Crystal  Space group  Functional  Cell volume (Z = 4) [Å³]
intermetallic YPd2Ga  #62  DFT (PBEsol)  283.9